| Crystal | Symmetry | Case | Theory | Result |
|---|---|---|---|---|
| YCu3Pt4O12 | Im-3 | - | r²SCAN | magnetisation 0.12 T; spin polarisation at Fermi level -65 % |
| GeTe | P212121 | sheet, 1 layer | HLE17 | surface ionization energy 5.90 eV |